Computed values

ScMg5Pd6 [P2/m] by r2SCAN => mean Bader charge (Sc) 1.62 e, mean Bader charge (Mg) 1.58 e, mean Bader charge (Pd) -1.59 e
TaNiIrAl [F-43m] by r2SCAN => mean Bader charge (Ta) 1.44 e, mean Bader charge (Ni) -0.57 e, mean Bader charge (Ir) -2.76 e, mean Bader charge (Al) 1.90 e
V₃(P₂O₇)₂ [P-1] by r²SCAN+U+rVV10 => mean Bader charge (V) 1.89 e, mean Bader charge (P) 3.89 e, mean Bader charge (O) -1.52 e
Gd₂Ta₂O₇Cl₂ [C2/m] by r2SCAN => mean Bader charge (Gd) 2.19 e, mean Bader charge (Ta) 3.03 e, mean Bader charge (O) -1.28 e, mean Bader charge (Cl) -0.74 e
RbLiSnSe₂ [C2/m] by r²SCAN+rVV10 => mean Bader charge (Rb) 0.81 e, mean Bader charge (Li) 0.87 e, mean Bader charge (Sn) 0.71 e, mean Bader charge (Se) -1.19 e
BaMg₄Al [Pmma] by r2SCAN => mean Bader charge (Ba) 1.04 e, mean Bader charge (Mg) 0.65 e, mean Bader charge (Al) -3.64 e
K2NpSnCl8 [P2/m] by r²SCAN+U => mean Bader charge (K) 0.87 e, mean Bader charge (Np) 2.37 e, mean Bader charge (Sn) 1.39 e, mean Bader charge (Cl) -0.69 e
Mo₂Sb₂O₁₁ [R-3m] by r²SCAN+rVV10 => mean Bader charge (Mo) 2.79 e, mean Bader charge (Sb) 3.30 e, mean Bader charge (O) -1.11 e